{"formula": "Dy4Pd3AgBi4", "sg": "P-43m", "xc": "r²SCAN", "cell volume [Å³]": 302.3, "number of formula units Z": 1}
{"formula": "SnZr2NbO8", "sg": "P-4m2", "xc": "MACE-MPA-0 (machine-learned potential)", "cell volume [Å³]": 140.5, "number of atoms in the cell": 12}
{"formula": "BeInAlSe4", "sg": "I-4", "xc": "r²SCAN", "cell volume (14 atoms) [Å³]": 339.7, "volume per atom [Å³]": 24.27}
{"formula": "Zr2HS3Br3", "sg": "Cm", "xc": "r2SCAN+rVV10", "cell volume [Å³]": 448.6, "number of formula units Z": 2}
{"formula": "α-Si3N4", "sg": "P31c", "xc": "GGA-PBEsol", "cell volume (Z = 4) [Å³]": 294.9}
{"formula": "Sc2Au6Zn", "sg": "P4_2/mnm", "xc": "r²SCAN", "cell volume (18 atoms) [Å³]": 317.2, "volume per atom [Å³]": 17.62}
{"formula": "zinc-blende SiGe", "sg": "F-43m", "xc": "WC", "cell volume [Å³]": 171.5, "number of formula units Z": 4}
{"formula": "Mn4Rh3Pt", "sg": "I4/mmm", "xc": "r2SCAN+rVV10", "cell volume (Z = 2) [Å³]": 220.8}
{"formula": "Al2TeO6", "sg": "P42/mnm", "xc": "HSE", "cell volume (18 atoms) [Å³]": 172.3}
{"formula": "BeMn2F6", "sg": "I4_1/acd", "xc": "r2SCAN+U", "cell volume [Å³]": 753.1, "number of formula units Z": 8}
{"formula": "lanthanum silver oxysulfide", "sg": "P4/nmm", "xc": "GGA-PBEsol", "cell volume [Å³]": 143.9, "number of formula units Z": 2}
{"formula": "stannite CuZn2InSe4", "xc": "r²SCAN", "cell volume (Z = 2) [Å³]": 378.1}
{"formula": "Ba2V4Te3O18", "sg": "C2/c", "xc": "revTPSS", "cell volume [Å³]": 1665, "number of atoms in the cell": 108, "volume per atom [Å³]": 15.42}
{"formula": "MoRh4Cu", "sg": "I422", "xc": "PET-OMat-S (machine-learned potential)", "cell volume [Å³]": 175.8, "number of formula units Z": 2}
{"formula": "CaCdF2I2", "sg": "R-3m", "xc": "GGA-PBE", "cell volume (hexagonal axes) [Å³]": 643.9, "number of atoms in the cell": 18, "volume per atom [Å³]": 35.77}
{"formula": "TiWO5", "sg": "I4", "xc": "r2SCAN+U", "cell volume (Z = 16) [Å³]": 1457}
{"formula": "TiRuNiAl", "sg": "F-43m", "xc": "optB88-vdW", "cell volume [Å³]": 215.2, "number of formula units Z": 4}
{"formula": "BaCr2Te4", "sg": "C2/m", "xc": "r²SCAN", "cell volume (Z = 2) [Å³]": 462.8, "volume per atom [Å³]": 33.06}
{"formula": "ZrZnAl2", "sg": "P4/mmm", "xc": "HSE", "cell volume (Z = 1) [Å³]": 67.29}
{"formula": "AlGa2BN4", "sg": "Pm", "xc": "LAK", "cell volume (Z = 1) [Å³]": 79.17}
{"formula": "ScFeCo", "sg": "Imma", "xc": "GGA-PBE", "cell volume (12 atoms) [Å³]": 168.6}
{"formula": "Ag2SiS3", "sg": "Imm2", "xc": "LDA", "cell volume [Å³]": 238.3, "number of formula units Z": 2}
{"formula": "barium monosilicide", "sg": "Cmcm", "xc": "GGA-PBE", "cell volume [Å³]": 254.5, "number of formula units Z": 4}
{"formula": "TiMo4", "sg": "Fmmm", "xc": "GGA-PBE", "cell volume (Z = 4) [Å³]": 317.2, "volume per atom [Å³]": 15.86}